Computed values

Q: What does r2SCAN meta-GGA give for HgAuO2 (P-1)?
A: The volume per atom is 15.1 Å³/atom.

Q: What does r2SCAN meta-GGA give for ZrCo4Ga (F-43m, cubic)?
A: The 4d-projected electron count per Zr site in the occupied bands is 3.3, the centre of gravity of the occupied Zr 4d states with respect to the Fermi energy is -2.84 eV, the 3d-projected electron count per Co site in the occupied bands is 7.7, the centre of gravity of the occupied Co 3d states with respect to the Fermi energy is -2.80 eV, the 4s-projected electron count per Ga site in the occupied bands is 1.2 and the centre of gravity of the occupied Ga 4s states with respect to the Fermi energy is -7.42 eV.

Task: estimate the r2SCAN with HSE06 band edges result for Mn incorporated on the Be sublattice in Be2PN3 (Cmc2_1, orthorhombic).
Answer: N_unpaired (q = +3) 2, N_unpaired (q = +2) 3, N_unpaired (q = +1) 4, N_unpaired (q = 0) 5, N_unpaired (q = -1) 4 and N_unpaired (q = -2) 3

Q: What does r2SCAN+rVV10 shifted to the HSE06 gap give for Pb2TeS (R-3m)?
A: The computed offset of the absorption onset above the band gap is 0.29 eV, the energy at which direct absorption first reaches 10 per micrometre is 1.82 eV, the direct-transition absorption coefficient α(589 nm) is 25 per μm and the ideal solar cell efficiency for a 0.5 μm thick absorber with direct absorption only is 24.6 %.